Simulation summary

compound & space group & case & functional & remark & Curie-Weiss temperature by the fit to orders in HSE06 [K] \\
\hline
monoclinic LaCu₂O₄ & C2/c & transition: Curie & HSE06 fit to orders & from a doubtful fit & 10 \\